We ran DFT (r2SCAN) on NaCl-type LaAs and found that its unit cell volume is 238.0 Å³, its number of atoms in the cell is 8 and its volume per atom is 29.75 Å³.
We ran r2SCAN-L on tetragonal CsNaCdSe₂ (space group I4̄m2) and found that its unit cell volume is 307.5 Å³ and its number of formula units Z is 2.
When NbPt (space group Pmma) is calculated with PET-OMAD-S (machine-learned potential), the unit cell volume is 63.65 Å³, the number of atoms in the cell is 4 and the volume per atom is 15.91 Å³.
We ran vdW-DF-cx on hexagonal VPtAl (space group P6₃/mmc) and found that its unit cell volume is 85.82 Å³ and its number of formula units Z is 2.